Calculated properties

Crystal & Space group & Theory & Result \\
\hline
Mg-Tl compound Mg2Tl & I4_1/amd, tetragonal & r²SCAN & cell volume V (24 atoms) 551.8 Å³ \\
rock-salt yttrium monoselenide & Fm-3m, cubic & SOGGA11 & conventional cell volume (Z = 4) 190.4 Å³ \\
Pt-Au compound PtAu & P3m1, trigonal & r²SCAN & unit cell volume (Z = 4) 131.0 Å³; volume per atom 16.37 Å³ \\
barium iron oxide (BaFeO3) & P-3m1, trigonal & r2SCAN+U & unit cell volume (30 atoms) 384.6 Å³ \\